TiPtRu2 (P21/m) | PET-OMat-S (machine-learned potential) | unit cell volume 117.0 Å³ | number of atoms in the cell 8